Calculated properties

At the PBEsol, quasi-harmonic to first order, at constant pressure, with the electrons' part, if any level, cubic spinel ZnGa₂O₄ shows a heat capacity at constant pressure at 300 K by PBEsol of 135.1 J/(mol K).
Experiment gives ZrSiO4 (I41/amd) a heat capacity of 98.46 J/(mol K) (zircon, 298 K). At the PBEsol, quasi-harmonic to first order, at constant pressure, with the electrons' part, if any level, ZrSiO4 [I41/amd] shows a heat capacity at constant pressure at 300 K by PBEsol of 101.4 J/(mol K).
According to PBEsol, quasi-harmonic to first order, at constant pressure, with the electrons' part, if any, Cr₂GaC MAX phase [P6₃/mmc] has a heat capacity at constant pressure at 300 K by PBEsol of 82.0 J/(mol K).
At the PBEsol, quasi-harmonic to first order, at constant pressure, with the electrons' part, if any level, post-perovskite CaPtO₃ shows a heat capacity at constant pressure at 300 K by PBEsol of 96.5 J/(mol K).
At the PBEsol, quasi-harmonic to first order, at constant pressure, with the electrons' part, if any level, L10 CoPt shows a heat capacity at constant pressure at 300 K by PBEsol of 50.0 J/(mol K).
At the PBEsol, quasi-harmonic to first order, at constant pressure, with the electrons' part, if any level, CrZn₅ [Cmmm] shows a heat capacity at constant pressure at 300 K by PBEsol of 150.0 J/(mol K).
According to PBEsol, quasi-harmonic to first order, at constant pressure, with the electrons' part, if any, Nd₂NiMnO₆ [P2₁/c] has a heat capacity at constant pressure at 300 K by PBEsol of 201 J/(mol K).
At the PBEsol, quasi-harmonic to first order, at constant pressure, with the electrons' part, if any level, WMn₃Al₄Si₄ [P4/nmm] shows a heat capacity at constant pressure at 300 K by PBEsol of 257 J/(mol K).
At the PBEsol, quasi-harmonic to first order, at constant pressure, with the electrons' part, if any level, Mg₄B₆O₁₂Te [I4̄3m] shows a heat capacity at constant pressure at 300 K by PBEsol of 334 J/(mol K).
According to PBEsol, quasi-harmonic to first order, at constant pressure, with the electrons' part, if any, MgCo [Fd3̄m] has a heat capacity at constant pressure at 300 K by PBEsol of 48.2 J/(mol K).
At the PBEsol, quasi-harmonic to first order, at constant pressure, with the electrons' part, if any level, CdCN₂ [R3̄m] shows a heat capacity at constant pressure at 300 K by PBEsol of 70.8 J/(mol K).
According to PBEsol, quasi-harmonic to first order, at constant pressure, with the electrons' part, if any, CrB-type ScGa has a heat capacity at constant pressure at 300 K by PBEsol of 49.0 J/(mol K).
According to PBEsol, quasi-harmonic to first order, at constant pressure, with the electrons' part, if any, pyrite-type OsTe₂ has a heat capacity at constant pressure at 300 K by PBEsol of 72.0 J/(mol K).
According to PBEsol, quasi-harmonic to first order, at constant pressure, with the electrons' part, if any, Mn2Fe3Al4 [P-3m1] has a heat capacity at constant pressure at 300 K by PBEsol of 211.5 J/(mol K).
According to PBEsol, quasi-harmonic to first order, at constant pressure, with the electrons' part, if any, Ni₂Mn₃O₈ [C2/m] has a heat capacity at constant pressure at 300 K by PBEsol of 239 J/(mol K).
At the PBEsol, quasi-harmonic to first order, at constant pressure, with the electrons' part, if any level, FeCo₇ [Fm3̄m] shows a heat capacity at constant pressure at 300 K by PBEsol of 192.8 J/(mol K).